DFT results

## tetragonal BiCdMg2Cl3 (P4/mmm)
PET-OMAD-S (machine-learned potential) results
unit cell volume (7 atoms): 176.2 Å³

## tetragonal AuCsO (I4/mmm)
DFT (r2SCAN) results
unit-cell volume (24 atoms): 648.2 Å³